Q: What does r²SCAN+U give for SrMoSbO$_6$ [P$\bar{3}$1c]?
A: The magnitude of the spin contribution to the molybdenum magnetic moment in the presence of SOC is 0.56 μB.

Task: estimate the r2SCAN result for KHgPd2F8 [P-1].
Answer: magnitude of the spin contribution to the palladium magnetic moment in the presence of SOC 0.29 μB and total spin magnetic moment with spin-orbit coupling 0.96 μB per formula unit

Task: estimate the r²SCAN+rVV10 result for Na$_2$OsCl$_6$ [R$\bar{3}$].
Answer: magnitude of the spin contribution to the osmium magnetic moment in the presence of SOC 1.11 μB

Q: What does r2SCAN give for Pb$_2$Cu(PO$_4$)$_2$ [C2/m]?
A: The magnitude of the spin contribution to the copper magnetic moment in the presence of SOC is 0.69 μB.

Task: estimate the r2SCAN result for Fr$_5$IrO$_6$ [C2/m].
Answer: magnitude of the spin contribution to the iridium magnetic moment in the presence of SOC 0.69 μB and total spin magnetic moment with spin-orbit coupling 1.85 μB per formula unit

Q: What does r²SCAN+U give for BaBi$_4$Cu$_3$O$_{12}$ [Im$\bar{3}$]?
A: The magnitude of the spin contribution to the copper magnetic moment in the presence of SOC is 0.61 μB.

Task: estimate the r2SCAN result for CmHSe [P$\bar{6}$m2].
Answer: magnitude of the Cm spin magnetic moment with spin-orbit coupling 6.12 μB

Task: estimate the r²SCAN+rVV10 result for La$_2$GdSb$_3$ [P$\bar{3}$m1].
Answer: magnitude of the spin contribution to the gadolinium magnetic moment in the presence of SOC 7.05 μB and total spin magnetic moment with spin-orbit coupling 6.97 μB per formula unit

Q: What does r²SCAN+rVV10 give for Cs$_2$Li$_2$NpTe$_4$ [C2/m]?
A: The magnitude of the spin contribution to the neptunium magnetic moment in the presence of SOC is 3.12 μB.

Q: What does r²SCAN+U give for PuMoF6 [C2/m]?
A: The magnitude of the spin contribution to the plutonium magnetic moment in the presence of SOC is 4.35 μB, the magnitude of the spin contribution to the molybdenum magnetic moment in the presence of SOC is 1.70 μB and the total spin magnetic moment with spin-orbit coupling is 7.86 μB per formula unit.

Task: estimate the r2SCAN result for Cr$_2$Pt$_5$Al [Pbam].
Answer: magnitude of the spin contribution to the chromium magnetic moment in the presence of SOC 3.24 μB and total spin magnetic moment with spin-orbit coupling 7.12 μB per formula unit

Q: What does r2SCAN give for TlUOsO6 [Imma]?
A: The magnitude of the spin contribution to the osmium magnetic moment in the presence of SOC is 0.95 μB.